Within r²SCAN+rVV10, a (011)-oriented surface of PtRb2S2 (space group Immm) (Rb-terminated, with S beneath) is found to have a calculated energy gap at the surface of 1.50 eV.

The (100) surface of Ba2MgBi2 (space group Cmc21) (ending in Ba2MgBi2 over Ba2MgBi2) was studied in r²SCAN+rVV10, where its calculated energy gap at the surface equals 0.75 eV.